First-principles data

Formula; Symmetry; Method; Result
Pd5Rh; Cmmm; r²SCAN; "energy above the hull (EAH) 41 meV/atom; cohesive energy (E_coh) 4.28 eV per atom; DOS at the Fermi level 1.15 per eV per atom; Sommerfeld parameter γ from the bare DOS at EF 16.20 mJ/(mol K²); theoretical density 11.83 g/cc"
Ni2CoHf; P4/mmm; r²SCAN; "energy above the hull (EAH) 85 meV/atom; cohesive energy (E_coh) 5.43 eV per atom; DOS at the Fermi level 0.52 per eV per atom; Sommerfeld parameter γ from the bare DOS at EF 4.96 mJ/(mol K²); theoretical density 11.71 g/cc; energy of formation including the spin-orbit interaction -0.337 eV per atom"
Ga2Cu4MnSc; P4/mmm; r²SCAN; "energy above the hull (EAH) 58 meV/atom; cohesive energy (E_coh) 3.81 eV per atom; DOS at the Fermi level 0.29 per eV per atom; Sommerfeld parameter γ from the bare DOS at EF 5.36 mJ/(mol K²); theoretical density 7.45 g/cc"
IrCa3Ba; P63/mmc; r²SCAN; "energy above the hull (EAH) 69 meV/atom; cohesive energy (E_coh) 3.28 eV per atom; DOS at the Fermi level 0.53 per eV per atom; Sommerfeld parameter γ from the bare DOS at EF 6.20 mJ/(mol K²); theoretical density 3.90 g/cc; energy of formation including the spin-orbit interaction -0.181 eV per atom"
AlPdCa; Pbcm; r²SCAN; "energy above the hull (EAH) 0.0 meV/atom; cohesive energy (E_coh) 4.01 eV per atom; DOS at the Fermi level 0.37 per eV per atom; Sommerfeld parameter γ from the bare DOS at EF 2.64 mJ/(mol K²); theoretical density 4.61 g/cc"
YCoNi; P-6m2; r²SCAN; "energy above the hull (EAH) 121 meV/atom; cohesive energy (E_coh) 4.64 eV per atom; DOS at the Fermi level 0.24 per eV per atom; Sommerfeld parameter γ from the bare DOS at EF 1.68 mJ/(mol K²); theoretical density 6.65 g/cc"
γ-CuTi-type AgZr; -; r²SCAN; "energy above the hull (EAH) 0.0 meV/atom; cohesive energy (E_coh) 4.40 eV per atom; DOS at the Fermi level 0.55 per eV per atom; Sommerfeld parameter γ from the bare DOS at EF 2.58 mJ/(mol K²); theoretical density 8.26 g/cc"
Al12Mn5Eu2; R-3m; r²SCAN; "energy above the hull (EAH) 19 meV/atom; cohesive energy (E_coh) 3.66 eV per atom; DOS at the Fermi level 0.46 per eV per atom; Sommerfeld parameter γ from the bare DOS at EF 20.5 mJ/(mol K²); theoretical density 4.67 g/cc"
SrPt4Ag; F-43m; r²SCAN; "energy above the hull (EAH) 20 meV/atom; cohesive energy (E_coh) 5.11 eV per atom; DOS at the Fermi level 0.48 per eV per atom; Sommerfeld parameter γ from the bare DOS at EF 6.78 mJ/(mol K²); theoretical density 14.6 g/cc; energy of formation including the spin-orbit interaction -0.516 eV per atom"
Ta3GeC2; P63/mmc; r²SCAN; "energy above the hull (EAH) 43 meV/atom; cohesive energy (E_coh) 7.72 eV per atom; DOS at the Fermi level 0.36 per eV per atom; Sommerfeld parameter γ from the bare DOS at EF 5.04 mJ/(mol K²); theoretical density 13.54 g/cc; energy of formation including the spin-orbit interaction -0.550 eV per atom"
Hf4ScS8; R-3m; r²SCAN; "energy above the hull (EAH) 0.0 meV/atom; cohesive energy (E_coh) 5.96 eV per atom; DOS at the Fermi level 0.30 per eV per atom; Sommerfeld parameter γ from the bare DOS at EF 9.4 mJ/(mol K²); theoretical density 6.23 g/cc; energy of formation including the spin-orbit interaction -1.866 eV per atom"
CuPt6Rh; P4/mmm; r²SCAN; "energy above the hull (EAH) 4 meV/atom; cohesive energy (E_coh) 5.51 eV per atom; DOS at the Fermi level 0.97 per eV per atom; Sommerfeld parameter γ from the bare DOS at EF 18.32 mJ/(mol K²); theoretical density 18.86 g/cc; energy of formation including the spin-orbit interaction -0.074 eV per atom"
CrTaGe; P-62m; r²SCAN; "energy above the hull (EAH) 12 meV/atom; cohesive energy (E_coh) 5.32 eV per atom; DOS at the Fermi level 0.59 per eV per atom; Sommerfeld parameter γ from the bare DOS at EF 4.20 mJ/(mol K²); theoretical density 11.11 g/cc; energy of formation including the spin-orbit interaction -0.215 eV per atom"
ZnPt6Ni8; P-1; r²SCAN; "energy above the hull (EAH) 43 meV/atom; cohesive energy (E_coh) 4.99 eV per atom; DOS at the Fermi level 0.89 per eV per atom; Sommerfeld parameter γ from the bare DOS at EF 31.3 mJ/(mol K²); theoretical density 14.74 g/cc; energy of formation including the spin-orbit interaction -0.132 eV per atom"
Al3Ag4MgBa2; P-4m2; r²SCAN; "energy above the hull (EAH) 73 meV/atom; cohesive energy (E_coh) 3.02 eV per atom; DOS at the Fermi level 0.73 per eV per atom; Sommerfeld parameter γ from the bare DOS at EF 17.2 mJ/(mol K²); theoretical density 5.54 g/cc"
Sc4GeCSb; Cmcm; r²SCAN; "energy above the hull (EAH) 9 meV/atom; cohesive energy (E_coh) 5.24 eV per atom; DOS at the Fermi level 0.68 per eV per atom; Sommerfeld parameter γ from the bare DOS at EF 11.27 mJ/(mol K²); theoretical density 4.59 g/cc; energy of formation including the spin-orbit interaction -0.932 eV per atom"
AlGaZn2Ti2; P-6m2; r²SCAN; "energy above the hull (EAH) 43 meV/atom; cohesive energy (E_coh) 3.49 eV per atom; DOS at the Fermi level 0.35 per eV per atom; Sommerfeld parameter γ from the bare DOS at EF 4.92 mJ/(mol K²); theoretical density 5.89 g/cc"
FePd2; P-3m1; r²SCAN; "energy above the hull (EAH) 51 meV/atom; cohesive energy (E_coh) 4.40 eV per atom; DOS at the Fermi level 0.64 per eV per atom; Sommerfeld parameter γ from the bare DOS at EF 4.56 mJ/(mol K²); theoretical density 10.47 g/cc"
Sn3Au8La3; Immm; r²SCAN; "energy above the hull (EAH) 58 meV/atom; cohesive energy (E_coh) 4.14 eV per atom; DOS at the Fermi level 0.41 per eV per atom; Sommerfeld parameter γ from the bare DOS at EF 13.3 mJ/(mol K²); theoretical density 12.04 g/cc; energy of formation including the spin-orbit interaction -0.657 eV per atom"
Ag2CuAsSe4; I-4; r2SCAN+rVV10; "energy above the hull (EAH) 35 meV/atom; cohesive energy (E_coh) 3.15 eV per atom; DOS at the Fermi level 0.01 per eV per atom; Sommerfeld parameter γ from the bare DOS at EF 0.16 mJ/(mol K²); theoretical density 5.82 g/cc"
FeSrLi3N3; R-3; r²SCAN; "energy above the hull (EAH) 4 meV/atom; cohesive energy (E_coh) 3.80 eV per atom; DOS at the Fermi level 0.21 per eV per atom; Sommerfeld parameter γ from the bare DOS at EF 3.84 mJ/(mol K²); theoretical density 3.68 g/cc"
HfZrSnC; P-3m1; r²SCAN; "energy above the hull (EAH) 10 meV/atom; cohesive energy (E_coh) 6.59 eV per atom; DOS at the Fermi level 0.39 per eV per atom; Sommerfeld parameter γ from the bare DOS at EF 3.64 mJ/(mol K²); theoretical density 9.40 g/cc; energy of formation including the spin-orbit interaction -0.856 eV per atom"
PtNi8As2; Cm; r²SCAN; "energy above the hull (EAH) 101 meV/atom; cohesive energy (E_coh) 4.49 eV per atom; DOS at the Fermi level 0.83 per eV per atom; Sommerfeld parameter γ from the bare DOS at EF 21.6 mJ/(mol K²); theoretical density 10.28 g/cc; energy of formation including the spin-orbit interaction -0.072 eV per atom"
Pu3PaBa4O12; C2/m; r²SCAN; "energy above the hull (EAH) 14 meV/atom; cohesive energy (E_coh) 6.33 eV per atom; DOS at the Fermi level 0.24 per eV per atom; Sommerfeld parameter γ from the bare DOS at EF 11.6 mJ/(mol K²); theoretical density 8.22 g/cc; energy of formation including the spin-orbit interaction -3.425 eV per atom"
GaAgPdSc; F-43m; r²SCAN; "energy above the hull (EAH) 100 meV/atom; cohesive energy (E_coh) 4.03 eV per atom; DOS at the Fermi level 0.48 per eV per atom; Sommerfeld parameter γ from the bare DOS at EF 4.52 mJ/(mol K²); theoretical density 8.18 g/cc"
Fe2V4Zr3; P-1; r²SCAN; "energy above the hull (EAH) 1 meV/atom; cohesive energy (E_coh) 5.08 eV per atom; DOS at the Fermi level 0.79 per eV per atom; Sommerfeld parameter γ from the bare DOS at EF 16.83 mJ/(mol K²); theoretical density 6.79 g/cc"
ZrHfGe2Sb2; P4mm; r²SCAN; "energy above the hull (EAH) 1 meV/atom; cohesive energy (E_coh) 4.74 eV per atom; DOS at the Fermi level 0.32 per eV per atom; Sommerfeld parameter γ from the bare DOS at EF 4.44 mJ/(mol K²); theoretical density 8.70 g/cc; energy of formation including the spin-orbit interaction -0.585 eV per atom"
IrMn2Ge; P4/mmm; r²SCAN; "energy above the hull (EAH) 17 meV/atom; cohesive energy (E_coh) 4.71 eV per atom; DOS at the Fermi level 0.36 per eV per atom; Sommerfeld parameter γ from the bare DOS at EF 3.36 mJ/(mol K²); theoretical density 11.06 g/cc; energy of formation including the spin-orbit interaction -0.341 eV per atom"
Zr3Ru2Ga4; C2/m; r²SCAN; "energy above the hull (EAH) 91 meV/atom; cohesive energy (E_coh) 5.15 eV per atom; DOS at the Fermi level 0.65 per eV per atom; Sommerfeld parameter γ from the bare DOS at EF 13.86 mJ/(mol K²); theoretical density 7.96 g/cc"
Cu2LaSb2O4Te2; I4/mmm; r2SCAN+rVV10; "energy above the hull (EAH) 46 meV/atom; cohesive energy (E_coh) 4.58 eV per atom; DOS at the Fermi level 0.18 per eV per atom; Sommerfeld parameter γ from the bare DOS at EF 4.6 mJ/(mol K²); theoretical density 6.91 g/cc; energy of formation including the spin-orbit interaction -1.439 eV per atom"
Pu4YO10; I4/m; r2SCAN+U; "energy above the hull (EAH) 9 meV/atom; DOS at the Fermi level 0.26 per eV per atom; Sommerfeld parameter γ from the bare DOS at EF 9.2 mJ/(mol K²); theoretical density 10.48 g/cc; Fermi-level density of states g(EF) in the presence of SOC 0.28 per eV per atom"
Mg2CaSr8; C2/m; r²SCAN; "energy above the hull (EAH) 57 meV/atom; cohesive energy (E_coh) 1.78 eV per atom; DOS at the Fermi level 0.96 per eV per atom; Sommerfeld parameter γ from the bare DOS at EF 24.8 mJ/(mol K²); theoretical density 2.48 g/cc"